Simulation summary

Q: What does LDA give for SnHgCuAgSe4 (Aem2, no. 39)?
A: The volume of the conventional unit cell (32 atoms) is 819.0 Å³ and the volume per atom is 25.59 Å³.

Q: What does r2SCAN give for ZrSc3S4 (P2/c, no. 13)?
A: The unit-cell volume (Z = 2) is 283.8 Å³.

Task: estimate the r2SCAN result for GaInCu6Au8 (Cmmm, no. 65).
Answer: unit cell volume 492.0 Å³ and number of formula units Z 2

Q: What does WC give for ZnMg3Ge2O8 (R-3m, no. 166)?
A: The volume of the conventional unit cell (hexagonal axes) is 433.7 Å³, the number of formula units Z is 3 and the volume per atom is 10.33 Å³.

Task: estimate the r2SCAN result for In2NiLu (Cmcm, no. 63).
Answer: unit cell volume 317.4 Å³ and number of formula units Z 4

Q: What does r2SCAN give for HfSb2 (Pnnm, no. 58)?
A: The unit cell volume is 583.1 Å³, the number of atoms in the cell is 24 and the volume per atom is 24.30 Å³.

Task: estimate the HISS result for Ti2CoRuSi2 (R3m).
Answer: cell volume (hexagonal axes, Z = 3) 271.3 Å³

Q: What does r2SCAN give for ZnLi3Ir8Ge4 (I4/mmm, no. 139)?
A: The cell volume (Z = 2) is 421.7 Å³.

Task: estimate the HSE06 result for In2Au4SbBi (Fmmm, no. 69) (remark: doubtful: it relaxed to a cell whose proportions differ from the given one's by over 8%).
Answer: cell volume (32 atoms) 760.0 Å³ and volume per atom 23.75 Å³

Q: What does PBEsol give for NbTi5N6 (C2/m, no. 12)?
A: The volume of the conventional unit cell is 228.4 Å³ and the number of formula units Z is 2.

Q: What does r2SCAN give for Ge2Si7C3 (Cm, no. 8)?
A: The volume of the unit cell is 361.8 Å³ and the number of formula units Z is 2.

Task: estimate the r²SCAN+rVV10 result for ZrSr3Se5 (C2/m, no. 12).
Answer: volume of the conventional unit cell 2589 Å³ and number of atoms in the cell 90

Task: estimate the HSE06 result for HfAgKS3 (Cmcm, no. 63).
Answer: cell volume V (24 atoms) 553.5 Å³ and volume per atom 23.06 Å³

Task: estimate the PBE+U result for SbNi3F12 (Im-3m).
Answer: unit-cell volume 484.8 Å³ and number of formula units Z 2

Q: What does MACE-MPA-0+D3(BJ) (machine-learned potential) give for cubic perovskite VKF3 (remark: not the ground state)?
A: The unit-cell volume (5 atoms) is 73.98 Å³.

Task: estimate the PBE+D3(BJ) result for BiCuCl4 (C2/m, no. 12).
Answer: unit cell volume (12 atoms) 303.1 Å³

Task: estimate the Stillinger-Weber (force field) result for Cd2SeTe (R3m, no. 160).
Answer: volume of the unit cell (hexagonal axes) 368.8 Å³, number of formula units Z 3 and volume per atom 30.74 Å³

Q: What does r²SCAN+rVV10 give for C9H15NO (P21)?
A: The volume of the conventional unit cell (52 atoms) is 410.3 Å³.

Q: What does PET-OMat-S (machine-learned potential) give for SnGe3Se4 (Cmmm, no. 65)?
A: The cell volume V is 383.6 Å³, the number of formula units Z is 2 and the volume per atom is 23.98 Å³.

Q: What does PET-MAD-S 1.6 (machine-learned potential) give for Ga3AgBa (I-4m2, no. 119)?
A: The unit cell volume is 226.9 Å³ and the number of atoms in the cell is 10.

Q: What does HSE06 give for In3B2As5 (Imm2, no. 44)?
A: The cell volume is 430.5 Å³ and the number of atoms in the cell is 20.

Task: estimate the PET-OMat-S (machine-learned potential) result for Rh5Mg (P-62m, no. 189).
Answer: cell volume 86.42 Å³ and number of formula units Z 1

Q: What does PBEsol give for ZnCdO2 (R3m, no. 160)?
A: The unit-cell volume (hexagonal axes) is 167.0 Å³ and the number of formula units Z is 3.

Q: What does PBE0 give for magnesite (MgCO3) (R-3c)?
A: The unit cell volume (hexagonal axes, Z = 6) is 279.9 Å³.

Task: estimate the r2SCAN result for thenardite (Na2SO4) (Fddd).
Answer: unit cell volume (Z = 8) 693.8 Å³

Task: estimate the r²SCAN+rVV10 result for Cs2LiRhBr6 (P-3m1).
Answer: cell volume 301.8 Å³, number of formula units Z 1 and volume per atom 30.18 Å³

Q: What does r2SCAN give for GaNiKF6 (P312, no. 149)?
A: The unit cell volume (9 atoms) is 133.6 Å³.

Task: estimate the SG4 result for Nb3Pt4 (I4/mmm).
Answer: unit cell volume (14 atoms) 226.9 Å³

Task: estimate the r2SCAN result for Y3PtZn2 (P-3m1).
Answer: unit cell volume 131.6 Å³ and number of atoms in the cell 6

Q: What does PBEsol give for Ga2In3As2Sb3 (Cm, no. 8)?
A: The volume of the conventional unit cell is 590.8 Å³ and the number of formula units Z is 2.

Task: estimate the PBE result for Ba2WTeO8 (I-4).
Answer: conventional cell volume (24 atoms) 421.5 Å³ and volume per atom 17.56 Å³

Task: estimate the r2SCAN result for anti-rutile Ti2N.
Answer: cell volume V (6 atoms) 73.62 Å³